First-principles data

## Ce3LiNa2S6 (C2/m)
r²SCAN results
principal component of the electric field gradient at the sodium site: 0.084 ×10²¹ V/m²
EFG asymmetry (Na): 0.03
magnitude of the Na quadrupole coupling constant: 0.211 MHz
max. NQR freq. (Na): 0.106 MHz
principal component of the electric field gradient at the lithium site: 0.008 ×10²¹ V/m²
EFG asymmetry (Li): 0.07

## Ti5S8 (Pm)
r2SCAN+rVV10 results
elastic constant C46: -1.1 GPa

## cadmium sulfide (CdS) (P63mc), phosphorus on the sulfur site, 2a site, fractional coordinates 0, 0, 0.19, growth limit where the defect forms most readily
r2SCAN+rVV10 with HSE06 band edges results
E_f(q = +2, E_F = E_VBM): 0.69 eV
E_f(q = +1, E_F = E_VBM): 0.95 eV
E_f(q = 0, E_F = E_VBM): 1.25 eV
E_f(q = -1, E_F = E_VBM): 2.28 eV

## CsAgPb2Br6 (R3)
r2SCAN+rVV10 results
principal component of the electric field gradient at the cesium site: 6.44 ×10²¹ V/m²
EFG asymmetry (Cs): 0.00
magnitude of the Cs quadrupole coupling constant: 0.534 MHz
max. NQR freq. (Cs): 0.114 MHz
principal component of the electric field gradient at the silver site: -0.34 ×10²¹ V/m²
EFG asymmetry (Ag): 0.05

## TaCu3Te3Se (R3m), at 300 kelvin
r2SCAN+rVV10 results
lattice thermal conductivity (κ_l) along [100]: 4.9 W/mK
κ_ph ∥ b: 4.9 W/mK
lattice thermal conductivity κ_l in the c direction: 4.9 W/mK

## Ga2HgSe2S2 (C2)
r2SCAN+rVV10 results
electron effective mass along a direction 15° from the reciprocal axis c*: 0.15 m_e
electron effective mass m_e* at 15° from a: 0.18 m_e
electron effective mass m_e* along the b direction: 0.26 m_e

## Hf3ZrC2Se2 (P3m1)
r²SCAN results
Hf 5d PDOS at E_F (states/eV/Hf atom): 0.26
Zr 4d PDOS at E_F (states/eV/Zr atom): 0.34
C 2p PDOS at E_F (states/eV/C atom): 0.028
Se 4p PDOS at E_F (states/eV/Se atom): 0.022

## anti-ThCr2Si2-type BiDy2O2, at a pressure of 10 GPa
GGA-PBEsol results
cell volume per atom: 17 Å³ per atom